{"formula": "SnNb2O6", "sg": "C2/c", "case": "F on O's site, site 8f at 0.14 0.46 0.93", "xc": "r2SCAN with HSE06 band edges", "remark": "further charges may be stable", "charge-state transition level (+/0) referenced to the VBM [eV]": 2.03}
{"formula": "a-O0.6364La0.1818Hf0.1818", "case": "ruthenium dopant on a hafnium site (Ru_Hf), mean over sites", "xc": "r²SCAN", "remark": "the same calculation in HSE06 failed its lab check; a learned potential made the glass", "charge-state transition level (2+/+) referenced to the VBM [eV]": 0.20, "charge-state transition level (+/0) referenced to the VBM [eV]": 1.61, "charge-state transition level (0/-) referenced to the VBM [eV]": 2.22, "charge-state transition level (-/2-) referenced to the VBM [eV]": 2.65}
{"formula": "Sr2GaSbO6", "sg": "I4/m", "case": "Ga on Sb's site", "xc": "r2SCAN with HSE06 band edges", "charge-state transition level (-/2-) referenced to the VBM [eV]": 1.32, "charge-state transition level (-/2-) under the CBM [eV]": 1.91}
{"formula": "monoclinic Ga2Na8O7", "sg": "P21/c, monoclinic", "case": "gallium vacancy (V_Ga), site 4e at 0.19 0.72 0.15", "xc": "HSE", "remark": "further charges may be stable", "charge-state transition level (3+/2+) referenced to the VBM [eV]": 0.07, "charge-state transition level (3+/2+) under the CBM [eV]": 3.91, "charge-state transition level (2+/+) referenced to the VBM [eV]": 0.52, "charge-state transition level (2+/+) under the CBM [eV]": 3.46, "charge-state transition level (+/-) referenced to the VBM [eV]": 1.81, "charge-state transition level (+/-) under the CBM [eV]": 2.17}
{"formula": "Li2MgSi", "sg": "P-43m", "case": "interstitial H", "xc": "r2SCAN with HSE06 band edges", "charge-state transition level (+/-) referenced to the VBM [eV]": 0.18, "charge-state transition level (+/-) under the CBM [eV]": 0.32}
{"formula": "K2ThSeS2", "sg": "C2/m", "case": "Se vacancy", "xc": "HSE", "remark": "further charges may be stable", "charge-state transition level (2+/+) referenced to the VBM [eV]": 2.13, "charge-state transition level (2+/+) under the CBM [eV]": 1.53, "charge-state transition level (+/0) referenced to the VBM [eV]": 3.05, "charge-state transition level (+/0) under the CBM [eV]": 0.62}
{"formula": "K3BAs2", "sg": "C2/c", "case": "Be on B's site", "xc": "r2SCAN+rVV10 with HSE06 band edges", "remark": "further charges may be stable", "charge-state transition level (0/-) referenced to the VBM [eV]": 0.94, "charge-state transition level (0/-) under the CBM [eV]": 1.16}
{"formula": "skutterudite Co2Ge3S3", "case": "arsenic dopant on a sulfur site (As_S), site 18f at 0.05 0.45 0.1", "xc": "r2SCAN with HSE06 band edges", "charge-state transition level (0/-) referenced to the VBM [eV]": 0.01, "charge-state transition level (0/-) under the CBM [eV]": 1.18}
{"formula": "monoclinic ZrO2", "sg": "P21/c, monoclinic", "case": "silicon–silicon defect pair (Si_Zr–Si_Zr)", "xc": "HSE", "remark": "some electrons of Si_Zr–Si_Zr(-2) may be the host's own; a level of Si_Zr–Si_Zr may be missing", "charge-state transition level (0/2-) referenced to the VBM [eV]": 4.65, "charge-state transition level (0/2-) under the CBM [eV]": 0.56}
{"formula": "orthorhombic Sc2S3", "sg": "Fddd, orthorhombic", "case": "magnesium dopant on a scandium site (Mg_Sc), site 16g at 0.12 0.12 0.38", "xc": "DD-RSH-CAM", "remark": "further charges may be stable", "charge-state transition level (+/-) referenced to the VBM [eV]": 0.15, "charge-state transition level (+/-) under the CBM [eV]": 2.22}
{"formula": "a-O0.6Al0.4", "case": "iridium dopant on an aluminum site (Ir_Al), mean over sites", "xc": "HSE", "remark": "this method failed its lab check; a learned potential made the glass", "charge-state transition level (2+/+) referenced to the VBM [eV]": 0.75, "charge-state transition level (2+/+) under the CBM [eV]": 4.71, "charge-state transition level (+/0) referenced to the VBM [eV]": 2.04, "charge-state transition level (+/0) under the CBM [eV]": 3.42, "charge-state transition level (0/-) referenced to the VBM [eV]": 3.66, "charge-state transition level (0/-) under the CBM [eV]": 1.81}
{"formula": "orthorhombic Sc2BaTe4", "sg": "Pnma, orthorhombic", "case": "barium vacancy (V_Ba)", "xc": "HSE", "charge-state transition level (0/-) referenced to the VBM [eV]": 0.02, "charge-state transition level (0/-) under the CBM [eV]": 1.02, "charge-state transition level (-/2-) referenced to the VBM [eV]": 0.08, "charge-state transition level (-/2-) under the CBM [eV]": 0.96}